Crystal, Symmetry, Method, Result
orthorhombic La2NiPaS5, Cmc21, r2SCAN, field gradient Vzz (Ni) 3.57 ×10²¹ V/m²; field gradient's asymmetry (Ni) 0.44; quadrupole coupling size (Ni) 14.0 MHz; highest NQR line (Ni) 7.22 MHz
monoclinic K2BaZn2O4, C2/m, r2SCAN, field gradient Vzz (K) 4.77 ×10²¹ V/m²; field gradient's asymmetry (K) 0.27; quadrupole coupling size (K) 6.96 MHz; highest NQR line (K) 3.52 MHz; field gradient Vzz (Ba) -21.7 ×10²¹ V/m²; field gradient's asymmetry (Ba) 0.75
cubic Laves phase TaCo2, -, r2SCAN, field gradient Vzz (Ta) 0.00 ×10²¹ V/m²; field gradient Vzz (Co) -3.67 ×10²¹ V/m²; field gradient's asymmetry (Co) 0.00; quadrupole coupling size (Co) 37.2 MHz; highest NQR line (Co) 7.98 MHz
triclinic C12H16I3KMnO15, P1, r²SCAN+U+rVV10, field gradient Vzz (K) -2.49 ×10²¹ V/m²; field gradient's asymmetry (K) 0.63; quadrupole coupling size (K) 3.63 MHz; highest NQR line (K) 1.93 MHz; field gradient Vzz (Mn) -3.09 ×10²¹ V/m²; field gradient's asymmetry (Mn) 0.52
triclinic ordered Rb0.5Li0.5SbCl4, P-1, r²SCAN+rVV10, field gradient Vzz (Rb) -6.22 ×10²¹ V/m²; field gradient's asymmetry (Rb) 0.43; quadrupole coupling size (Rb) 20.1 MHz; highest NQR line (Rb) 10.3 MHz; field gradient Vzz (Li) -0.134 ×10²¹ V/m²; field gradient's asymmetry (Li) 0.79
La2MgZn4In3, P-4m2, r2SCAN, field gradient Vzz (La) 6.30 ×10²¹ V/m²; field gradient's asymmetry (La) 0.61; quadrupole coupling size (La) 31.4 MHz; highest NQR line (La) 6.47 MHz; field gradient Vzz (Mg) -0.93 ×10²¹ V/m²; field gradient's asymmetry (Mg) 0.00
monoclinic Cs3Tl2PuO6, C2/m, r²SCAN+U, field gradient Vzz (Tl) -20.2 ×10²¹ V/m²; field gradient's asymmetry (Tl) 0.95
monoclinic PbCuOsO5, C2/c, r²SCAN+U, field gradient Vzz (Pb) 19.6 ×10²¹ V/m²; field gradient Vzz (Cu) -3.27 ×10²¹ V/m²; field gradient's asymmetry (Cu) 0.52; quadrupole coupling size (Cu) 17.4 MHz; highest NQR line (Cu) 9.08 MHz
TiSnTe2, R-3m, r²SCAN+rVV10, field gradient Vzz (Ti) -3.21 ×10²¹ V/m²; field gradient's asymmetry (Ti) 0.00; quadrupole coupling size (Ti) 19.2 MHz; highest NQR line (Ti) 4.11 MHz; field gradient Vzz (Sn) 11.8 ×10²¹ V/m²; field gradient's asymmetry (Sn) 0.00
triclinic C28H28Br2Cd2N4O10, P-1, r²SCAN+rVV10, field gradient Vzz (Cd) -8.98 ×10²¹ V/m²; field gradient's asymmetry (Cd) 0.24; field gradient Vzz (Br) 73.4 ×10²¹ V/m²; field gradient's asymmetry (Br) 0.06; quadrupole coupling size (Br) 548 MHz; highest NQR line (Br) 274 MHz
Mg2RhIn2, I41/amd, r2SCAN, field gradient Vzz (In) -11.7 ×10²¹ V/m²; field gradient's asymmetry (In) 0.09; quadrupole coupling size (In) 219 MHz; highest NQR line (In) 36.5 MHz
orthorhombic Ba2RhIrSn4, Amm2, r2SCAN, field gradient Vzz (Rh) -3.01 ×10²¹ V/m²
BaLaMnH6, F-43m, r2SCAN, field gradient Vzz (Ba) 0.00 ×10²¹ V/m²; field gradient Vzz (La) 0.00 ×10²¹ V/m²; field gradient Vzz (Mn) 0.00 ×10²¹ V/m²; field gradient Vzz (H) 0.63 ×10²¹ V/m²; field gradient's asymmetry (H) 0.12; quadrupole coupling size (H) 0.044 MHz
CrPaSe4, C2/c, r2SCAN, field gradient Vzz (Cr) -0.90 ×10²¹ V/m²; field gradient's asymmetry (Cr) 0.23; quadrupole coupling size (Cr) 3.25 MHz; highest NQR line (Cr) 1.64 MHz
LiLuW2O8, P2/c, r2SCAN, field gradient Vzz (Li) 0.09 ×10²¹ V/m²; field gradient's asymmetry (Li) 0.83; quadrupole coupling size (Li) 0.087 MHz; highest NQR line (Li) 0.048 MHz; field gradient Vzz (Lu) 12.6 ×10²¹ V/m²; field gradient's asymmetry (Lu) 0.72
Sc3Cu2Ge4, C2/m, r2SCAN, field gradient Vzz (Cu) 1.25 ×10²¹ V/m²; field gradient's asymmetry (Cu) 0.05; quadrupole coupling size (Cu) 6.63 MHz; highest NQR line (Cu) 3.31 MHz